C13H13ClN2O [P-1] by r²SCAN+rVV10 -> electron effective mass for density of states calculations 4.4 m₀, N_c at 300 K 2.3e+20 per cm³, energy of the next conduction band above the lowest one 0.32 eV, hole effective mass 5.5 m₀, valence-band density-of-states effective mass 5.6 m₀, effective density of states in the valence band at 300 K 3.3e+20 per cm³
monoclinic ordered In₀.₆Al₀.₄As₀.₆P₀.₄ [Cm] by PET-OMAD-S (machine-learned potential) -> polycrystalline shear wave velocity 2.557 km s⁻¹, Θ_D (elastic) 291.4 K
cubic Rh₂ZnAl [Fm3̄m], uniaxial strain ε = +1% along [001] by r2SCAN -> lowest ω_opt(Γ) (< 0 if imaginary) 197.3 1/cm
orthorhombic Y₄As₃Te [Pmmm] by r²SCAN+rVV10 -> L* value 64, a* -1, color parameter b* -4, CIELAB chroma C* 4
Mn2TiTe4 [C2/m] by r²SCAN+SOC -> theoretical maximum energy product 81 kJ/m³, spin-only magnetisation 0.64 T
monoclinic RbNaCoMnSe₃ [P2₁/c] by r2SCAN -> volume per atom 26 Å³ per atom
(201̄)-oriented α-MnC₂O₄·2H₂O surface, terminated by 2 H, with O and MnC₂O₄ beneath, from the bulk band edges by r²SCAN+U+rVV10 -> surface ionization energy 4.6 eV
triclinic CuCd₂(PO₄)₂ [P1̄] by r²SCAN+U -> phonon mean free path at 50% cumulative lattice thermal conductivity at 300 K (BTE, r2SCAN+U) 33.1 nm, four-phonon contribution to the total scattering rate of heat-carrying phonons at 300 K (BTE, r2SCAN+U) 15.0 %, proportion of r2SCAN+U κ_lat remaining with grain-boundary scattering in 50 nm grains at 300 K 59.7 %
orthorhombic Ca₃Ni₃Si₂ [Pnma] by PBEsol -> room-temperature resistivity 50 uOhm cm
tetragonal AgIn₂SbTe₂ [I4̄m2] by r²SCAN+SOC (remark: The undoped crystal's own electrons and holes change the coefficient by 10 μV/K or more up to 10¹⁹ per cm³ at 300 K, up to 10¹⁹ at 600 K and up to 10²⁰ at 900 K, and the second set's often at heavier doping and lower temperature too. Those values, of which some even have their sign reversed, hang on the gap, and on giving electrons and holes the same relaxation time. r2SCAN usually makes a gap too narrow. HSE06 gives these bands a gap of 0.28 eV) -> intrinsic σ/τ at 300 K 0.31 ×10¹⁸ per Ω m s, intrinsic σ/τ at 600 K 0.96 ×10¹⁸ per Ω m s, intrinsic σ/τ at 900 K 1.9 ×10¹⁸ per Ω m s
3R-YCuO₂ by r2SCAN -> mass per unit volume 5.00 g/cc, decomposition energy ΔE_d (compound minus competing phases) 21 meV per atom, atomization energy per atom 6.02 eV atom⁻¹
trigonal HfSeTe [P3m1], uniaxial strain ε = +3.6% along [112̄0] by r²SCAN+D3(BJ) -> calculated bandgap energy 0.0 eV
trigonal Cu₂Ga₃ [P3̄m1], uniaxially strained by +2.25% along [0001], zero transverse strain by PET-OMAD-S (machine-learned potential) (remark: without LO-TO splitting) -> maximum zone-center phonon frequency (no LO-TO splitting) 196 1/cm
orthorhombic ordered Mg₀.₅Hg₀.₅Se [Pmn2₁], neutral Oᵢ, 32 atoms per supercell by r2SCAN -> max. displacement of host atoms 0.779 angstrom
monoclinic NiSiSe₃ [C2/m] by r²SCAN+rVV10 -> ΔE_f -0.4 eV atom⁻¹
orthorhombic Mn₂N [Cmcm] by r2SCAN -> atomization energy per atom 4.11 eV atom⁻¹, mass per unit volume 6.23 g/cc; vs experiment: Mn2N (phase not stated): density = 6.572 g/cm³ (X-ray density)
tetragonal AgInGeS₄ [I4̄] by r2SCAN -> bulk modulus B_0 34 GPa
cubic Ba₂ZrTaO₆ [Fm3̄m], fixed Ba₂TiTaO₆ cell by HSE06 -> density of states within about 0.2 eV of the Fermi energy 0.158 states/eV per atom
tetragonal Sr₄PBiO [I4mm] by r²SCAN+D3(BJ)-ATM -> total (electronic + ionic) dielectric constant 21
tetragonal ordered ZrCuSiAs₀.₅P₀.₅ [P4mm] by r2SCAN (remark: metallic, and in good metals electrons carry most of the heat) -> electronic thermal conductivity κ_e at 300 K estimated using the Wiedemann-Franz law 43 W m⁻¹ K⁻¹, bulk modulus divided by modulus of rigidity 1.56, longitudinal speed of sound 6.43 km s⁻¹, v_t 3.78 km s⁻¹, v_m 4.19 km s⁻¹, Debye temp. 498 K, minimum lattice thermal conductivity κ_min 1.2 W m⁻¹ K⁻¹
a-Si-Ca-La-O-N (cation ratio Si:Ca:La = 54:35:11, N/(N+O) = 0.17) by r²SCAN+rVV10 (remark: a learned potential made the glass) -> mass density ρ_m 3.376 g/cc, Young's modulus E 92.064 GPa, average number of nearest neighbors per cation 5.144, mean bond length 2.121 angstrom, energy of formation from the elements -2.908 eV atom⁻¹
AgRhF4 [P21/c] by HSE06 -> calculated direct band gap 2.32 eV, calculated energy gap including spin-orbit interaction 2.27 eV
triclinic Ba₄Ti₁₁O₂₆ [P1] by r²SCANh -> ΔE_f -3.4 eV atom⁻¹
hexagonal K₃MgIr₂O₉ [P6₃/mmc] by r2SCAN -> N_5d(E_F) of Ir in states/(eV·Ir atom) 0.52, N_2p(E_F) of O in states/(eV·O atom) 0.19